r2SCAN gives Al1 Ba1 N5 O3 Si4 [Cmc2$_{1}$] a slope of E$_{g}$ versus pressure of 25.2 meV/GPa, a calculated V(dE_g/dV) of -3.70 eV, a calculated a$_{V}$ (lowest direct gap) of -2.92 eV and a K of 147 GPa.
r2SCAN gives V4Mo2Al3 [C2/m] a C44 of 94.6 GPa, a C55 of 42.6 GPa, a C66 of 110 GPa, a C15 of -9.8 GPa, a C25 of 8.5 GPa and a C35 of 4.7 GPa.